First-principles data

With r²SCAN+SOC, we obtain for electrons in Ag2BeGeO4 [I-4] (remark: The undoped crystal's own electrons and holes change the coefficient by 10 μV/K or more up to 10¹⁸ per cm³ at 900 K, and the second set's often at heavier doping and lower temperature too. Those values hang on the gap, and on giving electrons and holes the same relaxation time. r2SCAN usually makes a gap too narrow. HSE06 gives these bands a gap of 2.16 eV) a Seebeck coefficient at 300 K (doping 1e+18 per cm³) of -352 μV/K, a Seebeck coefficient at 300 K (doping 1e+19 per cm³) of -167 μV/K and a Seebeck coefficient at 300 K (doping 1e+20 per cm³) of -48 μV/K.
Calculations on La2NHTe [I-4m2] with HSE06 yield a theoretical band gap of 1.47 eV.
Calculations on Na3BaSr2Sb2As [Amm2] with r²SCAN+rVV10 yield a field gradient Vzz (As) of 0.61 ×10²¹ V/m², a field gradient's asymmetry (As) of 0.90, a quadrupole coupling size (As) of 4.58 MHz and a highest NQR line (As) of 2.58 MHz.
With linear response in r²SCAN, we obtain for thorium technetium silicide (ThTc2Si2) [I4/mmm] an electron-phonon coupling λ in r2SCAN of 0.79.
With G₀W₀@r²SCAN, we obtain for intermetallic AgHgCd [I4mm] a lifetime of electrons at 2 eV by G0W0 of 18.1 fs, an inelastic mean free path of electrons at 2 eV by G0W0 of 21.7 nm, an inelastic mean free path of electrons at 5 eV by G0W0 of 5.2 nm, a lifetime of holes at 2 eV by G0W0 of 12.6 fs and an inelastic mean free path of holes at 2 eV by G0W0 of 16.3 nm.
In the lab, HgAl2Te4 (I-4) shows a density of 5.81 g/cm³ (defect chalcopyrite, structure assignment marked uncertain). With r²SCAN+rVV10, we obtain for mercury aluminum telluride (HgAl2Te4) [I-4] a shear modulus of 18.5 GPa, a Young's modulus of 46.8 GPa, a Poisson ratio of 0.27, a density of 5.65 g/cm³, a hydrostatic bulk modulus of 33.5 GPa and a universal anisotropy index of 0.95.
Calculations on hole carriers in lanthanum niobate [P2/c] with r²SCAN+SOC yield a Seebeck coefficient at 300 K (doping 1e+18 per cm³) of 618 μV/K, a Seebeck coefficient at 300 K (doping 1e+19 per cm³) of 421 μV/K, a Seebeck coefficient at 300 K (doping 1e+20 per cm³) of 236 μV/K and a Seebeck coefficient at 300 K (doping 1e+21 per cm³) of 105 μV/K.
Calculations on Ti3AlN [Pm-3m] (+3.6% uniaxial strain along [001]) with HSE06 yield a theoretical band gap of 0.00 eV.
Calculations on intermetallic Ti2Nb2VFe [C2/m] with r²SCAN yield a theoretical band gap of 0.00 eV.
With r²SCAN, we obtain for intermetallic TiCr5Ga2 [P-4m2] a nearest neighbours (Ti–Cr) of 2.41 Å, a nearest neighbours (Cr–Cr) of 2.44 Å and a nearest neighbours (Cr–Ga) of 2.68 Å.
Calculations on Y4NiCr3O12 [P-1] with r²SCAN+U yield an elastic constant (C45) of 1.5 GPa, an elastic constant (C46) of -0.6 GPa and an elastic constant (C56) of -1.6 GPa.
With r²SCAN, we obtain for lithium platinate [C2/m] (under 5 GPa) a lowest optical phonon at the zone centre (negative if imaginary) of 160.9 cm⁻¹, a mean electronic relative permittivity of 5.066 and a long-wavelength refractive index (mean over directions) of 2.251.